Simulation summary

Formula; Space group; Method; Remark; Result
rhombohedral Lu2Te3; R-3c; optB88-vdW; doubtful: the cell isn't fully relaxed; unit cell volume (hexagonal axes, 30 atoms) 1025 Å³
cubic Hg3ZnS4; P-43m; MACE-MPA-0 (machine-learned potential); -; "unit cell volume 201.4 Å³; number of formula units Z 1"
orthorhombic MoThNa2O6; Pna21; r2SCAN; -; unit cell volume (Z = 4) 610.0 Å³
triclinic BiPbSbO3S3; P1; r2SCAN; -; "unit cell volume 179.2 Å³; number of atoms in the cell 9"